Within WC, aluminum monoxide in I4/mmm is found to have a volume of 12.9 Å³/atom.